Calculated properties

r²SCAN + spin-orbit coupling run on K₂AgAs [No. 63], hole-type charge carriers finished: maximum PF/τ at 300 K = 13 ×10¹⁰ W/(m K² s), maximum PF/τ at 600 K = 21 ×10¹⁰ W/(m K² s), maximum PF/τ at 900 K = 28 ×10¹⁰ W/(m K² s)
r2SCAN run on InAl₂P₂As [No. 44] finished: VRH shear modulus G = 43.37 GPa, VRH-averaged elastic modulus E = 109.9 GPa, Poisson's ratio (Hill) = 0.267, hardness (Vickers, empirical estimate) = 6.549 GPa, polycrystalline longitudinal elastic wave velocity vl = 6.068 km s⁻¹
HSE06 run on (001) UB₁₂ surface [No. 225], 11.1 Å thick finished: electron work function = 4.97 eV [experiment: UB12 (Fm-3m): work function 2.89 eV (thermionic emission)]
r2SCAN run on TlNiIO₆ [No. 149] finished: DOS at the Fermi level = 0.068 per eV per atom
r²SCAN+rVV10 run on C₁₁H₁₃N₅O₄ [No. 4] finished: mean Bader basin volume V_Bader of C = 7.2 Å3, mean Bader basin volume V_Bader of H = 5.1 Å3, mean Bader basin volume V_Bader of O = 14.8 Å3, mean Bader basin volume V_Bader of N = 15.8 Å3
r²SCAN+U run on AgCo(SeO₄)₂ [No. 12] finished: valence-band separation Ev1 − Ev2 within the VBM spin channel = 0.03 eV
r2SCAN run on P2Te3O11 [P21/c] finished: vibrational frequency with the highest IR intensity = 1089 1/cm, IIR of the strongest band = 1952 km/mol, infrared intensity sum = 19109 km/mol, maximum polar-mode LO frequency ωLO = 1172 1/cm
r2SCAN run on MnCoB₃ [No. 63] finished: B0 = 247 GPa
r²SCAN with HSE06 band edges run on Ba₄B₂ON₄ [No. 64], C dopant on an O site finished: ZPL (e⁻ capture at q = +1) = 2.41 eV, relaxation energy E_rel (electron capture, initial charge +1) = 0.63 eV, average phonon energy for electron capture in charge state +1 = 40 meV, Huang–Rhys factor S (lower bound, electron capture, q = +1) = 15.9, classical energy barrier to non-radiative electron capture by the defect in charge state +1 = 1.24 eV, emission peak energy for radiative electron capture in charge state +1 = 1.77 eV
r2SCAN run on Sr₂CaMg [No. 44] finished: shortest Ca–Mg bond length = 3.40 Å, shortest Sr–Mg bond length = 3.59 Å
PBEsol run on KMgBi [P4/nmm] finished: volume = 33.0 Å³ per atom
HSE06 run on Cs4CmO5 [I4] finished: calculated bandgap = 0.94 eV
r2SCAN run on IrCuSn₂ [No. 164] finished: mean Bader basin volume V_Bader of Ir = 22.4 Å3, mean Bader basin volume V_Bader of Cu = 14.3 Å3, mean Bader basin volume V_Bader of Sn = 20.0 Å3
r²SCAN+U run on Sr₂ScWO₆ [No. 148] finished: modulus of elasticity in shear = 48 GPa, Young's modulus E = 132 GPa
HSE06 run on RbKCeF₆ [No. 163] finished: calculated bandgap = 5.56 eV
PBEsol+DMFT run on CrN₂ [No. 194] finished: max. long-lived d moment (PM state) = 0.000 μ_B, max. instantaneous d moment = 1.827 μ_B
r²SCAN + spin-orbit coupling run on BiIrS [No. 198], electron transport (remark: The undoped crystal's own electrons and holes change the coefficient by 10 μV/K or more up to 10¹⁸ per cm³ at 600 K and up to 10¹⁹ at 900 K, and the second set's often at heavier doping and lower temperature too. Those values hang on the gap, and on giving electrons and holes the same relaxation time. r2SCAN usually makes a gap too narrow. HSE06 gives these bands a gap of 1.20 eV) finished: thermopower at 300 K for a doping level of 1e+18 cm⁻³ = -548 uV/K, thermopower at 300 K for a doping level of 1e+19 cm⁻³ = -352 uV/K, thermopower at 300 K for a doping level of 1e+20 cm⁻³ = -175 uV/K, thermopower at 300 K for a doping level of 1e+21 cm⁻³ = -80 uV/K
r2SCAN run on HfMoSi₂C₄ [No. 156], (0001) biaxial strain, ε = +1% finished: perpendicular strain ε⊥ along the (0001) normal = -0.543 %
r2SCAN run on SrCoGe [Pnma] finished: density-of-states mass of conduction electrons = 3.9 m_0, CB effective density of states at 300 K = 1.9e+20 cm⁻³, separation between the lowest conduction band and the next one of the same spin = 0.08 eV, effective mass of holes = 3.2 m_0, density-of-states mass md* for holes = 5.4 m_0, effective density of states in the valence band at 300 K = 3.1e+20 cm⁻³
r2SCAN run on CaSc₄Zn₅ [No. 123] finished: L* value = 75, a* coordinate in CIELAB color space = 0.00, b* = 2, CIELAB chroma C* = 2
r2SCAN run on RbHTeOF4 [C2/c] finished: vibrational frequency with the highest IR intensity = 3391 1/cm, IIR of the strongest band = 1695 km/mol, infrared intensity sum = 3618 km/mol, maximum polar-mode LO frequency ωLO = 3433 1/cm
r2SCAN run on Sc₁₂Mg₃Zr [No. 123] finished: volume = 24.5 Å³ per atom
r²SCAN+rVV10 run on SrPbI₄ [No. 10] finished: electric field gradient Vzz at Sr = 0.74 ×10²¹ V/m², electric field gradient asymmetry η at the strontium nucleus = 0.53, Sr quadrupolar coupling constant CQ (absolute value) = 5.49 MHz, highest pure quadrupole resonance frequency of strontium = 0.894 MHz, electric field gradient Vzz at Pb = 1.89 ×10²¹ V/m², electric field gradient asymmetry η at the lead nucleus = 0.66
r²SCAN+U run on rhombohedral LaNiO₃ finished: average Bader charge of La = 2.16 e, average Bader charge of Ni = 1.44 e, average Bader charge of O = -1.20 e
r2SCAN run on LaAu₆Al₄ [No. 187] (remark: metallic, and in good metals electrons carry most of the heat) finished: B/G ratio = 3.07, longitudinal acoustic velocity = 3.85 km s⁻¹, vt = 1.83 km s⁻¹, average speed of sound = 2.06 km s⁻¹, T_Debye = 233 K, minimum lattice thermal conductivity κ_min = 0.60 W m⁻¹ K⁻¹
r²SCAN+rVV10 run on TaVO5 [Pnma], (100) surface finished: surface ionization potential (IP) = 8.56 eV
PBEsol run on RbCoSe2 [C2/c] finished: density = 4.784 g cm⁻³, average nearest-neighbour interatomic distance = 2.551 Å, unit cell dimension a = 7.223 Å, unit-cell parameter b = 11.53 Å, c = 5.446 Å, cell angle beta (conventional cell) = 112.2 °
PBEsol run on PdCu₄Sb [No. 216] finished: volume = 13.6 Å³ per atom
r²SCAN+U run on rhodonite (CaMn₄Si₅O₁₅), (100)-oriented surface, MnO termination above O finished: outward relaxation of surface Mn atoms relative to the slab center = -0.38 Å, outward relaxation of surface O atoms relative to the slab center = -0.03 Å
r²SCAN+U run on Na₂Cr(CO₃)(PO₄) [No. 11] finished: calculated lowest direct bandgap = 3.71 eV
r2SCAN run on Ba₅Hf₄Te₁₃ [No. 139] finished: density = 6.324 g cm⁻³, average nearest-neighbour interatomic distance = 2.999 Å, unit cell dimension a = 5.610 Å, c = 51.05 Å, mean radius of the first coordination shell around the tellurium site = 2.831 Å
r²SCAN+U run on normal spinel MnGa₂O₄ finished: calculated bandgap = 2.27 eV